W2VTi (space group #71) by r2SCAN → N(EF) 0.97 per eV per atom
Sr2PdIrO6 (space group C2/m) by r2SCAN → average partial charge on strontium by Bader partitioning 1.62 e, average partial charge on palladium by Bader partitioning 0.91 e, average partial charge on iridium by Bader partitioning 2.22 e, average partial charge on oxygen by Bader partitioning -1.06 e
Ca3Ba2Sb4 (space group #14) by r2SCAN+rVV10 shifted to the HSE06 gap → theoretical blueshift of the absorption onset from the bandgap 0.15 eV, direct absorption onset at α = 10 μm⁻¹ 1.54 eV, direct absorption coefficient at 589 nm 32 per μm, ideal solar conversion efficiency of a 0.5 micron thick PV cell without phonon-assisted absorption 27.5 %
In2AgRh2Mg5 (space group #127) by r2SCAN → 450 nm reflectance 59 %, 550 nm reflectance 65 %, 633 nm reflectance 69 %, 650 nm reflectance 69 %
VNb2TaC4 (space group #156) by PET-OMat-S (machine-learned potential) (remark: without LO-TO splitting) → ω_max(Γ) 678 cm^-1
CsAgI2Br6 (space group P1) by r2SCAN+rVV10 → E_exf (unrelaxed layer) 14.1 meV/Å², basal spacing of the crystal 7.13 Å, closest interlayer contact distance 3.33 Å
TiAg4Te4 (space group #121), at 300 kelvin by r2SCAN+rVV10 → cubic force at classical thermal amplitudes (% of harmonic) 25, percentage of the inverse lifetime of heat-carrying phonons due to four-phonon collisions 37, 100 × κC/(κP + κC) 14
InMg4Sr (space group #51) by r2SCAN → In NQCC (absolute value) 123 MHz, maximum indium nuclear quadrupole resonance (NQR) frequency 20.5 MHz
BiAgTe2 (space group #166), relaxed from P-3m1 by LDA (remark: doubtful) → relative energy vs. the R-3m polymorph -5.69 meV atom⁻¹
Cu2GeS3 (space group Imm2) by r2SCAN → phonon free energy at 50 K 38 meV atom⁻¹, phonon free energy at 100 K 34 meV atom⁻¹, phonon free energy at 200 K 17 meV atom⁻¹, phonon free energy at 600 K -134 meV atom⁻¹, phonon free energy at 1000 K -357 meV atom⁻¹
TlSbF4 (space group #5) by SevenNet-0 (machine-learned potential) (remark: doubtful: it relaxed to a cell whose proportions differ from the given one's by over 8%) → min. optical phonon freq. at Γ (imag. as negative) 29.81 cm^-1
Sn2ZnMgP3Sb (space group #1) by BEEF-vdW → volume per atom 27 Å³/atom
V5S8 (space group #12), migration of the S vacancy, ion charge: -2, path: the easiest by r2SCAN on a learned potential's paths → migration energy barrier 1.36 eV
SrHSeBr (space group #186) by r2SCAN → crystallographic density Dx 3.655 g/cc, average nearest-neighbour interatomic distance 2.280 Å, a 5.114 Å, cell length c 9.928 Å, average distance from the Sr site to its 13 nearest neighbors 3.525 Å
PuLa3Rb3S8 (space group #166) by r2SCAN+rVV10 → conduction-band effective mass 18.00 mₑ
TaSr3As3O (space group #62), at 600 kelvin by r2SCAN+rVV10 → κ_lat (a axis) 2.1 W/(m·K), LTC along the b-axis 2.0 W/(m·K), c-axis lattice thermal conductivity 1.2 W/(m·K)
TiSc3Na3S8 (space group #166) by HSE06 → theoretical minimum direct band gap 1.99 eV, theoretical band gap with SOC 1.96 eV
Rh3ScO6 (space group #7) by r2SCAN → volume per atom 11 Å³/atom
AlCuPd4 (space group #12) by r2SCAN → crystallographic density Dx 10.19 g/cc, E_hull (compound itself excluded from the hull) 8 meV atom⁻¹, crystal binding energy relative to isolated atoms 4.48 eV atom⁻¹, DOS at EF 0.32 per eV per atom
RbKIn2Cl8 (space group I-4) by r2SCAN+rVV10 → mh* (ab plane) 4.3 mₑ
ScNaFr2I6 (space group #225) by r2SCAN+rVV10 shifted to the HSE06 gap → direct absorption onset at α = 10 μm⁻¹ 3.75 eV, direct absorption coefficient at 589 nm 0.00 per μm, ideal solar conversion efficiency of a 0.5 micron thick PV cell without phonon-assisted absorption 1.2 %
Ti6NiGe2 (space group P-62m) by r2SCAN → volume per atom 16 Å³/atom
Pr5O4(TeO3)2Br3 (space group C2/m) by r2SCAN → splitting of the top two valence bands 0.00 eV
LaLiK2Br6 (space group #14) by r2SCAN+rVV10 → mean Bader atomic volume of potassium 21.9 Å^3, mean Bader atomic volume of lithium 4.0 Å^3, mean Bader atomic volume of lanthanum 21.4 Å^3, mean Bader atomic volume of bromine 41.5 Å^3
Ca2As (space group I4/mmm) by r2SCAN+rVV10 → worst-axis ρ0λ 785 ×10⁻¹⁶ Ω m²
Nd2WO6 (space group C2/c) by r2SCAN → enthalpy of formation -3.2 eV atom⁻¹ [observed: formation enthalpy = -2831 kJ/mol]
Li2FeVP4O14 (space group #1) by r2SCAN+U → effective electron mass at 2° to the a direction 18 mₑ
CrZnMg30O32 (space group #123) by r2SCAN+U → E_VBM − E_VBM(opposite spin) 3.31 eV, spin splitting between the conduction band edges 0.12 eV
PdSc2 (space group #227) by r2SCAN → K0 95 GPa
SnZnCu2Te2Se2 (space group #42) by r2SCAN+rVV10 → enthalpy of formation -0.3 eV atom⁻¹
CuMn3La4Si4B12 (space group #21), (010) face by r2SCAN → E_surf 1.7 J/m²
ZrNaKSe3 (space group #15) by r2SCAN+rVV10 → m*h (5° off [10−1]) 0.51 mₑ, m*h (4° off [101]) 1.1 mₑ, hole eff. mass (b direction) 1.2 mₑ